Calculated properties

Task: estimate the r2SCAN result for Ca3LaGaSb4 (calcium lanthanum gallium antimonide) (space group Cc).
Answer: formation energy -1.10 eV per atom

Task: estimate the r2SCAN result for HfPdGe (hafnium palladium germanide) (space group P-62m).
Answer: formation energy -0.82 eV per atom

Task: estimate the r2SCAN result for Ca2Pd4Ge3As (space group P-4m2).
Answer: formation energy -0.71 eV per atom

Task: estimate the r2SCAN result for Th2Ga (space group I4/mcm).
Answer: formation energy -0.41 eV per atom

Q: What does r2SCAN give for CaLaTi2O6 (calcium lanthanum titanium oxide) (space group Pmn21)?
A: The formation energy is -3.51 eV per atom.

Q: What does r2SCAN give for CrV3C2N2 (space group P-6m2)?
A: The formation energy is -0.58 eV per atom.

Q: What does r²SCAN+rVV10 give for C28H24N8O10Zn (space group P-1)?
A: The formation energy is -0.36 eV per atom.

Q: What does PBEsol give for WHfO4 (tungsten hafnium oxide) (space group P213)?
A: The formation energy is -2.19 eV per atom.

Q: What does PBEsol give for SrCaLu4O8 (strontium calcium lutetium oxide) (space group Amm2)?
A: The formation energy is -3.42 eV per atom.

Task: estimate the r²SCAN+D3(BJ) result for Ge3S2Se4 (space group P3m1).
Answer: formation energy -0.22 eV per atom

Q: What does PBEsol give for Li3Lu2ScPt3Si3 (space group Imm2)?
A: The formation energy is -0.90 eV per atom.

Q: What does r2SCAN give for Hf6VSb2 (hafnium vanadium antimonide) (space group P-62m)?
A: The formation energy is -0.37 eV per atom.

Q: What does r2SCAN give for Sr3Zn4Sn4 intermetallic (space group Immm)?
A: The formation energy is -0.50 eV per atom.

Task: estimate the r2SCAN result for Cr2Pd9Te (chromium palladium telluride) (space group P4/mmm).
Answer: formation energy -0.16 eV per atom

Task: estimate the r2SCAN result for VMo15 intermetallic (space group Cmmm).
Answer: formation energy -0.03 eV per atom

Q: What does r2SCAN give for CuMgSbSe3 (space group P21/m)?
A: The formation energy is -0.55 eV per atom.